| Compound | Symmetry | System | Functional | Result |
|---|---|---|---|---|
| SrPb2O2Se | P21/m | at 300 kelvin | r²SCAN | median group speed of heat-carrying modes in the direction of best heat conduction 1.4 km s⁻¹; median relaxation time τ of the heat carriers in the direction of maximum thermal conductivity 4.2 ps |
| NaCu3F7 | C2/c | at 300 kelvin | r²SCAN | median group velocity vg of the heat carriers in the most thermally resistive direction 1.4 km s⁻¹; median τ of heat-carrying phonons along the direction of lowest κ 2.7 ps |
| KCr(SO4)2 | P-3 | at 300 kelvin | r²SCAN+U | median group velocity of heat-carrying phonons 3.0 km s⁻¹; median τ of heat-carrying phonons 2.7 ps |
| RbPt2S3 | R-3m | at 300 kelvin | r²SCAN | median group speed of heat-carrying modes in the direction of best heat conduction 1.3 km s⁻¹; median relaxation time τ of the heat carriers in the direction of maximum thermal conductivity 9.7 ps |
| InSbS | Cm | at 600 K | r²SCAN+rVV10 | median group speed of heat-carrying modes in the direction of best heat conduction 1.6 km s⁻¹; median relaxation time τ of the heat carriers in the direction of maximum thermal conductivity 12 ps |
| Cu2O | I41/amd | at 300 kelvin | r²SCAN | median group speed of heat-carrying modes in the direction of best heat conduction 2.4 km s⁻¹; median relaxation time τ of the heat carriers in the direction of maximum thermal conductivity 0.71 ps |
| VO(AsO4) | P21/c | at 600 kelvin | r²SCAN+rVV10 | median group speed of heat-carrying modes in the direction of best heat conduction 2.6 km s⁻¹; median relaxation time τ of the heat carriers in the direction of maximum thermal conductivity 3.5 ps |
| Tb4N2Se3 | C2/m | at 300 K | r²SCAN | median group velocity vg of the heat carriers in the most thermally resistive direction 1.4 km s⁻¹; median τ of heat-carrying phonons along the direction of lowest κ 16 ps |